Calculated properties

DFT (r2SCAN) run on ZnNi3O7 (zinc nickel oxide) (R-3) finished: magnetic moment = 0.00 μB per formula unit